Calculated properties

Compound & Space group & Method & Cell volume (hexagonal axes, 24 atoms) [Å³] \\
\hline
BC3 & R-3m & r2SCAN+rVV10 & 241.7 \\